Computed values

compound & space group & method & result \\
\hline
L12 NbZn3 & Pm-3m & r2SCAN meta-GGA & unscreened plasma energy of free electrons 4.61 eV; lowest plasmon 15.10 eV; sunlight absorbed by an opaque piece 52 %; daylight through a 10 nm film 40 %; mean interband ε2 from 800 to 2500 nm 18 \\
Ag$_{3}$Pt$_{3}$Te$_{8}$ & R$\bar{3}$m, No. 166 & r2SCAN+rVV10 & unscreened plasma energy of free electrons 2.72 eV; least unscreened plasma energy over polarisations 2.62 eV; lowest plasmon 16.25 eV; sunlight absorbed by an opaque piece 53 %; daylight through a 10 nm film 32 %; width of hyperbolic range 0.00 eV \\
LaPd$_{5}$As$_{2}$ & Immm, No. 71 & r2SCAN meta-GGA & unscreened plasma energy of free electrons 3.02 eV; least unscreened plasma energy over polarisations 2.86 eV; lowest plasmon 13.90 eV; plasmonic quality −ε1/ε2 at 633 nm 0.02; sunlight absorbed by an opaque piece 46 %; daylight through a 10 nm film 32 % \\
Sr3Pd2Zn9 & Immm & r2SCAN meta-GGA & unscreened plasma energy of free electrons 4.42 eV; least unscreened plasma energy over polarisations 3.70 eV; lowest plasmon 11.27 eV; plasmonic quality −ε1/ε2 at 633 nm 0.96; sunlight absorbed by an opaque piece 29 %; daylight through a 10 nm film 34 % \\
NaPt$_{3}$B & P6/mmm, No. 191 & r2SCAN meta-GGA & unscreened plasma energy of free electrons 5.44 eV; least unscreened plasma energy over polarisations 5.21 eV; lowest plasmon 16.75 eV; plasmonic quality −ε1/ε2 at 633 nm 0.53; sunlight absorbed by an opaque piece 35 %; daylight through a 10 nm film 26 % \\
Sc$_{8}$SiSe$_{4}$S$_{3}$ & R$\bar{3}$m, No. 166 & r2SCAN meta-GGA & unscreened plasma energy of free electrons 3.65 eV; least unscreened plasma energy over polarisations 2.88 eV; lowest plasmon 18.68 eV; sunlight absorbed by an opaque piece 51 %; daylight through a 10 nm film 53 %; width of hyperbolic range 0.25 eV \\
V4C2P & Cmcm & r2SCAN meta-GGA & unscreened plasma energy of free electrons 2.88 eV; least unscreened plasma energy over polarisations 2.56 eV; lowest plasmon 22.72 eV; plasmonic quality −ε1/ε2 at 633 nm 0.14; sunlight absorbed by an opaque piece 40 %; daylight through a 10 nm film 23 % \\
Rh$_{2}$In$_{3}$ & P$\bar{3}$m1, No. 164 & r2SCAN meta-GGA & unscreened plasma energy of free electrons 5.60 eV; least unscreened plasma energy over polarisations 5.13 eV; lowest plasmon 12.25 eV; plasmonic quality −ε1/ε2 at 633 nm 0.47; sunlight absorbed by an opaque piece 41 %; daylight through a 10 nm film 41 % \\
TiNb$_{11}$ & Cmmm, No. 65 & r2SCAN meta-GGA & unscreened plasma energy of free electrons 6.22 eV; least unscreened plasma energy over polarisations 5.64 eV; lowest plasmon 10.59 eV; plasmonic quality −ε1/ε2 at 633 nm 0.20; sunlight absorbed by an opaque piece 30 %; daylight through a 10 nm film 24 % \\
Sr2PdCuAl4 & Amm2 & r2SCAN meta-GGA & unscreened plasma energy of free electrons 4.24 eV; least unscreened plasma energy over polarisations 3.62 eV; lowest plasmon 12.35 eV; plasmonic quality −ε1/ε2 at 633 nm 0.27; sunlight absorbed by an opaque piece 41 %; daylight through a 10 nm film 38 % \\
Ba$_{2}$Rh$_{2}$In$_{3}$ & C2/m, No. 12 & r2SCAN meta-GGA & unscreened plasma energy of free electrons 2.87 eV; least unscreened plasma energy over polarisations 2.26 eV; lowest plasmon 10.37 eV; sunlight absorbed by an opaque piece 45 %; daylight through a 10 nm film 30 %; width of hyperbolic range 0.00 eV \\
Zr$_{4}$ZnIn & C2/m, No. 12 & r2SCAN meta-GGA & unscreened plasma energy of free electrons 3.35 eV; least unscreened plasma energy over polarisations 2.50 eV; lowest plasmon 15.34 eV; sunlight absorbed by an opaque piece 42 %; daylight through a 10 nm film 24 %; width of hyperbolic range 0.00 eV \\
CaZrCo$_{4}$P$_{4}$ & P4/mmm, No. 123 & r2SCAN meta-GGA & unscreened plasma energy of free electrons 3.63 eV; least unscreened plasma energy over polarisations 3.41 eV; lowest plasmon 20.09 eV; sunlight absorbed by an opaque piece 49 %; daylight through a 10 nm film 30 %; width of hyperbolic range 0.00 eV \\
Ba$_{4}$Pt$_{2}$Au$_{5}$ & P2/m, No. 10 & r2SCAN meta-GGA & unscreened plasma energy of free electrons 2.71 eV; least unscreened plasma energy over polarisations 2.26 eV; sunlight absorbed by an opaque piece 57 %; daylight through a 10 nm film 42 %; width of hyperbolic range 0.00 eV; mean interband ε2 from 800 to 2500 nm 17 \\
Cu$_{4}$PdS$_{4}$ & I$\bar{4}$2m, No. 121 & r2SCAN meta-GGA & unscreened plasma energy of free electrons 2.86 eV; least unscreened plasma energy over polarisations 2.22 eV; lowest plasmon 19.19 eV; plasmonic quality −ε1/ε2 at 633 nm 1.1; sunlight absorbed by an opaque piece 41 %; daylight through a 10 nm film 71 % \\
Ag$_{3}$S$_{2}$ & Fdd2, No. 43 & r2SCAN meta-GGA & unscreened plasma energy of free electrons 2.85 eV; least unscreened plasma energy over polarisations 1.08 eV; lowest plasmon 12.17 eV; sunlight absorbed by an opaque piece 66 %; daylight through a 10 nm film 70 %; width of hyperbolic range 0.11 eV \\
Co2NiRh & I-4m2 & r2SCAN meta-GGA & unscreened plasma energy of free electrons 6.26 eV; plasmonic quality −ε1/ε2 at 633 nm 0.29; sunlight absorbed by an opaque piece 30 %; daylight through a 10 nm film 15 %; width of hyperbolic range 0.00 eV; mean interband ε2 from 800 to 2500 nm 44 \\
Li$_{2}$Mg$_{3}$Pt$_{2}$Ga & P$\bar{4}$m2, No. 115 & r2SCAN meta-GGA & unscreened plasma energy of free electrons 6.11 eV; least unscreened plasma energy over polarisations 5.38 eV; lowest plasmon 6.72 eV; plasmonic quality −ε1/ε2 at 633 nm 2.3; sunlight absorbed by an opaque piece 24 %; daylight through a 10 nm film 50 % \\
Nb3VC2As2 & P3m1 & r2SCAN meta-GGA & unscreened plasma energy of free electrons 4.53 eV; least unscreened plasma energy over polarisations 4.35 eV; lowest plasmon 21.57 eV; sunlight absorbed by an opaque piece 43 %; daylight through a 10 nm film 24 %; width of hyperbolic range 0.00 eV \\
InAl & P21/m & r2SCAN meta-GGA & unscreened plasma energy of free electrons 10.40 eV; least unscreened plasma energy over polarisations 9.90 eV; lowest plasmon 12.57 eV; plasmonic quality −ε1/ε2 at 633 nm 2.5; sunlight absorbed by an opaque piece 9 %; daylight through a 10 nm film 10 % \\
HfPtAu & I4mm, No. 107 & r2SCAN meta-GGA & unscreened plasma energy of free electrons 4.68 eV; least unscreened plasma energy over polarisations 4.14 eV; lowest plasmon 11.68 eV; interband onset 0.74 eV; sunlight absorbed by an opaque piece 56 %; daylight through a 10 nm film 37 % \\
Fe$_{12}$NiGe$_{3}$ & Pm$\bar{3}$m, No. 221 & r2SCAN meta-GGA & unscreened plasma energy of free electrons 4.84 eV; lowest plasmon 16.71 eV; sunlight absorbed by an opaque piece 39 %; daylight through a 10 nm film 20 %; mean interband ε2 from 800 to 2500 nm 28 \\
Rh$_{2}$HfIn & I4/mmm, No. 139 & r2SCAN meta-GGA & unscreened plasma energy of free electrons 4.74 eV; least unscreened plasma energy over polarisations 2.20 eV; lowest plasmon 13.88 eV; sunlight absorbed by an opaque piece 45 %; daylight through a 10 nm film 26 %; width of hyperbolic range 0.00 eV \\
Y$_{3}$Cu$_{2}$Zn$_{9}$ & Immm, No. 71 & r2SCAN meta-GGA & unscreened plasma energy of free electrons 3.92 eV; least unscreened plasma energy over polarisations 3.52 eV; lowest plasmon 13.39 eV; plasmonic quality −ε1/ε2 at 633 nm 0.64; sunlight absorbed by an opaque piece 34 %; daylight through a 10 nm film 29 % \\